DFT results

| compound | symmetry | method | remark | result | experiment |
|---|---|---|---|---|---|
| Ba3La2Gd2O9 | R3 | r²SCAN | - | max. atomic moment 6.85 μB; μ_0M_s 0.00 T; lowest energy among non-FM spin configurations, referenced to FM -1 meV per magnetic atom | - |
| VSb2 | I4/mcm | r²SCAN | - | max. atomic moment 2.14 μB; μ_0M_s 0.00 T; magnitude of the spin polarisation P at the Fermi energy 0.0 %; lowest energy among non-FM spin configurations, referenced to FM -68 meV per magnetic atom | - |
| LiMnF4 | No. 14 | r2SCAN+U | the magnetic order is undecided | max. atomic moment 3.28 μB; μ_0M_s 0.71 T; lowest energy among non-FM spin configurations, referenced to FM 0.2 meV per magnetic atom | - |
| Mn3GeN | Cmcm | PBE | - | max. atomic moment 2.04 μB; μ_0M_s 0.00 T; magnitude of the spin polarisation P at the Fermi energy 0.0 %; lowest energy among non-FM spin configurations, referenced to FM -21 meV per magnetic atom | Mn3GeN (T4 tetragonal, I4/mcm): saturation moment per atom 0.158 μB (approximate, extrapolated to 0 K and infinite field) |
| Ba2CuOsO6 | I4/mmm | r2SCANh | - | max. atomic moment 0.84 μB; μ_0M_s 0.00 T | - |
| CoBeP | No. 62 | r²SCAN | - | max. atomic moment 0.27 μB; μ_0M_s 0.09 T; magnitude of the spin polarisation P at the Fermi energy 47 %; lowest energy among non-FM spin configurations, referenced to FM 10.7 meV per magnetic atom | - |
| VMn2H2 | No. 12 | r²SCAN | - | max. atomic moment 3.20 μB; μ_0M_s 0.00 T; magnitude of the spin polarisation P at the Fermi energy 0.0 %; lowest energy among non-FM spin configurations, referenced to FM -200 meV per magnetic atom | - |
| CaFe2B2 | I4/mmm | PBE | - | max. atomic moment 0.84 μB; μ_0M_s 0.30 T; magnitude of the spin polarisation P at the Fermi energy 43 %; lowest energy among non-FM spin configurations, referenced to FM 7.4 meV per magnetic atom | - |
| Mn4Co2Ge3 | No. 46 | r²SCAN | - | max. atomic moment 3.75 μB; μ_0M_s 0.93 T; magnitude of the spin polarisation P at the Fermi energy 16 %; lowest energy among non-FM spin configurations, referenced to FM -8 meV per magnetic atom | - |
| K3Mn2Sc2F13 | No. 139 | r2SCAN+U | - | max. atomic moment 4.19 μB; μ_0M_s 0.00 T; lowest energy among non-FM spin configurations, referenced to FM -32 meV per magnetic atom | - |
| Lu2Co11Ni6 | No. 166 | r²SCAN | - | max. atomic moment 1.92 μB; μ_0M_s 1.09 T; magnitude of the spin polarisation P at the Fermi energy 50 %; lowest energy among non-FM spin configurations, referenced to FM 91 meV per magnetic atom | - |
| CeMoO3 | Pnma | r2SCAN+U | the magnetic order is undecided | max. atomic moment 1.67 μB; μ_0M_s 0.18 T; lowest energy among non-FM spin configurations, referenced to FM -63 meV per magnetic atom | - |